{"compound": "trigonal CrInPbCl6", "space_group": "P312", "method": "r²SCAN+U+rVV10", "E_above_hull [meV per atom]": 84, "calculated density [g/cm3]": 3.72, "energy of formation including the spin-orbit interaction [eV atom⁻¹]": -1.206}
{"compound": "monoclinic PdIBr", "space_group": "P21/c", "method": "r²SCAN+rVV10", "E_above_hull [meV per atom]": 0.0, "atomization energy per atom [eV atom⁻¹]": 2.80, "calculated density [g/cm3]": 6.03, "energy of formation including the spin-orbit interaction [eV atom⁻¹]": -0.329}
{"compound": "monoclinic Ba(C2H2O4)(C2O4)·2H2O", "space_group": "C2/c", "method": "r²SCAN+rVV10", "E_above_hull [meV per atom]": 49, "atomization energy per atom [eV atom⁻¹]": 5.00, "calculated density [g/cm3]": 2.79}
{"compound": "cubic PuRbCs2F6", "space_group": "Fm-3m", "method": "r²SCAN", "E_above_hull [meV per atom]": 35, "atomization energy per atom [eV atom⁻¹]": 4.45, "calculated density [g/cm3]": 4.92, "energy of formation including the spin-orbit interaction [eV atom⁻¹]": -3.377}
{"compound": "CsLaSnBr6", "space_group": "P312", "method": "r²SCAN+rVV10", "E_above_hull [meV per atom]": 80, "atomization energy per atom [eV atom⁻¹]": 3.63, "calculated density [g/cm3]": 3.80, "energy of formation including the spin-orbit interaction [eV atom⁻¹]": -1.700}
{"compound": "rhombohedral BiRa2At", "space_group": "R-3m", "method": "r²SCAN+rVV10", "E_above_hull [meV per atom]": 0.0, "calculated density [g/cm3]": 6.99, "energy of formation including the spin-orbit interaction [eV atom⁻¹]": -1.328}
{"compound": "monoclinic InScS3", "space_group": "P21/m", "method": "r²SCAN+rVV10", "E_above_hull [meV per atom]": 77, "atomization energy per atom [eV atom⁻¹]": 4.63, "calculated density [g/cm3]": 3.47}
{"compound": "KTc(SO4)2", "space_group": "R-3", "method": "r²SCAN", "E_above_hull [meV per atom]": 26, "atomization energy per atom [eV atom⁻¹]": 4.55, "calculated density [g/cm3]": 3.42}
{"compound": "La3AcO4Cl4", "space_group": "Pmm2", "method": "r²SCAN", "E_above_hull [meV per atom]": 3, "atomization energy per atom [eV atom⁻¹]": 6.17, "calculated density [g/cm3]": 5.84, "energy of formation including the spin-orbit interaction [eV atom⁻¹]": -3.509}
{"compound": "beta-AlGaO3", "method": "r²SCAN", "E_above_hull [meV per atom]": 2, "atomization energy per atom [eV atom⁻¹]": 5.69, "calculated density [g/cm3]": 4.89}
{"compound": "monoclinic Sn2UTl3Se6", "space_group": "C2/m", "method": "r²SCAN+rVV10", "E_above_hull [meV per atom]": 0.0, "atomization energy per atom [eV atom⁻¹]": 3.78, "calculated density [g/cm3]": 7.38, "energy of formation including the spin-orbit interaction [eV atom⁻¹]": -0.733}
{"compound": "Pb6LaO7Cl", "space_group": "C2/m", "method": "r²SCAN+rVV10", "E_above_hull [meV per atom]": 3, "atomization energy per atom [eV atom⁻¹]": 4.67, "calculated density [g/cm3]": 8.27, "energy of formation including the spin-orbit interaction [eV atom⁻¹]": -1.638}